DFT results

* Ge5Se4Te [#71]: PET-OMat-S (machine-learned potential) lowest optical phonon at the zone centre (negative if imaginary) -107.5 cm⁻¹
* Tl2PtBr4Cl2 [#139]: DFT-PBEsol calculated band gap 1.02 eV
* Ba2SrGa2As4 [#12]: HSE06 + spin-orbit coupling undoped Seebeck coefficient (300 K) -287 μV/K, undoped Seebeck coefficient (600 K) -162 μV/K, undoped Seebeck coefficient (900 K) -124 μV/K
* ZrInSi2 [#123]: DFT-r2SCAN formation energy -0.06 eV/atom
* Ag5InSn [#123], antimony-on-tin substitution, 1 in 4: r2SCAN+D3(BJ)-ATM density of states within about 0.4 eV of the Fermi level 0.329 states/eV per atom
* Pb4Zr3TiO12 (PZT 75/25) [#8], vacancy on the oxygen sublattice, site 2a at 0.2 0 0.1: r2SCAN with HSE06 band edges (remark: further charges may be stable; The perfect crystal gains by a distortion that a defect or a carrier set off in another calculation, so it is probably unstable at 0 K, and these numbers are for the undistorted form) transition level above valence band (+2/0) 2.80 eV, transition level below conduction band (+2/0) 1.18 eV
* Er3Pd7P4 [#12]: DFT-r2SCAN shear modulus 56.7 GPa, Young's modulus 151 GPa, Poisson ratio 0.33, density 9.96 g/cm³, hydrostatic bulk modulus 148 GPa, universal anisotropy index 0.17
* YScS2 [#166], (10-14) face: DFT-r2SCAN work function 2.46 eV
* LaRh2B2N [I4/mmm], (100) surface, 9.7 Å film: DFT-HSE06 calculated band gap 0.00 eV
* In2Sn3S7 [#11], conduction-band electrons: r2SCAN + spin-orbit coupling (remark: The undoped crystal's own electrons and holes change the coefficient by 10 μV/K or more up to 10¹⁸ per cm³ at 600 K and up to 10¹⁹ at 900 K, and the second set's often at heavier doping and lower temperature too. Those values hang on the gap, and on giving electrons and holes the same relaxation time. r2SCAN usually makes a gap too narrow. HSE06 gives these bands a gap of 1.02 eV) Seebeck coefficient at 600 K (doping 1e+18 per cm³) -596 μV/K, Seebeck coefficient at 600 K (doping 1e+19 per cm³) -435 μV/K, Seebeck coefficient at 600 K (doping 1e+20 per cm³) -242 μV/K, Seebeck coefficient at 600 K (doping 1e+21 per cm³) -77 μV/K
* CoNi3Zn [#11]: DFT-r2SCAN field gradient Vzz (Co) 0.75 ×10²¹ V/m², field gradient's asymmetry (Co) 0.84, quadrupole coupling size (Co) 7.63 MHz, highest NQR line (Co) 1.51 MHz, field gradient Vzz (Zn) -0.15 ×10²¹ V/m², field gradient's asymmetry (Zn) 0.63
* Pr2Be2GeO7 [#113]: DFT-r2SCAN (remark: signs depend on the cell's orientation) ions' part of the Pockels coefficient (r63) -0.06 pm/V, ions' part of the Pockels coefficient (r41) 0.05 pm/V
* Fm-3m ZrO2(110) on P21/c TaON(100): r2SCAN+rVV10 with HSE06 band edges valence offset (film less substrate) -0.0676 eV, conduction offset (film less substrate) 1.85 eV
* CsTiSnBr6 [C2]: r2SCAN+U+rVV10 field gradient Vzz (Cs) 4.28 ×10²¹ V/m², field gradient's asymmetry (Cs) 0.51, quadrupole coupling size (Cs) 0.355 MHz, highest NQR line (Cs) 0.074 MHz, field gradient Vzz (Ti) 6.67 ×10²¹ V/m², field gradient's asymmetry (Ti) 0.04
* Hf4Ir7Si6 [Im-3m]: DFT-r2SCAN elastic constant (C11) 368 GPa, elastic constant (C12) 169 GPa, elastic constant (C44) 130 GPa
* ferroelectric lithium metaniobate [#161], vacancy on the lithium sublattice, in the growth that favours it most: r2SCAN with HSE06 band edges formation energy with Fermi level at valence band top (charge +2) 0.00 eV, formation energy with Fermi level at valence band top (charge -1) 3.23 eV
* mullite-type GdMn2O5: DFT-HSE06 sizes of the largest moments within atomic spheres (Gd) 6.89 μB, sizes of the largest moments within atomic spheres (Mn) 3.28 μB; vs experiment: GdMn2O5 (phase not stated): ordered moment 4.75 μB (single crystal, for Gd, 5 K, Gd3/Gd4 sites, scaled to assumed Mn moments of 3 and 4 muB, non-resonant magnetic X-ray scattering)
* CrRh2O6 [#136]: DFT-r2SCAN plasma frequency 2.15 eV, rms Fermi velocity 2.69 ×10⁵ m/s, resistivity times mean free path 33.7 ×10⁻¹⁶ Ω m², lowest plasma frequency 2.07 eV, highest plasma frequency 2.19 eV, resistivity times mean free path along best axis 33.4 ×10⁻¹⁶ Ω m²
* CaCuPtO4 [#74]: DFT-r2SCAN onset of strong absorption (10 per μm) 2.145 eV, reflectance at 589 nm 23.11 %, refractive index at 589 nm 2.788, extinction coefficient at 589 nm 0.393, refractive index at 193 nm 2.164, extinction coefficient at 193 nm 1.399
* BaGa4O7 [#31], magnesium-on-gallium substitution, site 4b at 0.25 0.19 0.48: r2SCAN with HSE06 band edges emission width at 300 K (electron capture at charge 0) 0.64 eV
* Sr3Al2HfO8 [P-3m1]: DFT-r2SCAN field gradient Vzz (Al) -3.64 ×10²¹ V/m², field gradient's asymmetry (Al) 0.00, quadrupole coupling size (Al) 12.9 MHz, highest NQR line (Al) 3.87 MHz, field gradient Vzz (Hf) -8.83 ×10²¹ V/m², field gradient's asymmetry (Hf) 0.00
* Ti5Pt6Cu [#71]: DFT-r2SCAN field gradient Vzz (Cu) 0.55 ×10²¹ V/m², quadrupole coupling size (Cu) 2.93 MHz, highest NQR line (Cu) 1.48 MHz
* RbSmMo2O8 [Pbcn], Ba on Rb's site, in the growth that favours it most: r2SCAN with HSE06 band edges (remark: further charges may be stable) formation energy with Fermi level at valence band top (charge +1) -3.52 eV, formation energy with Fermi level at valence band top (charge 0) 0.42 eV
* vacancy-ordered double perovskite Rb2SnBr6 [Fm-3m]: DFT (LDA) lattice constant a 10.328 Å; vs experiment: a = 10.6 Å (J1_1 (K2PtCl6 type), diffraction)